Simulation summary

DFT-r2SCAN run on Tl2ThSe3 in C2/m finished: r²SCAN bandgap excluding SOC = 2.07 eV
r2SCAN + spin-orbit coupling run on AgPb2Br5 in C2/c finished: undoped Seebeck coefficient at 900 K = 410 μV K⁻¹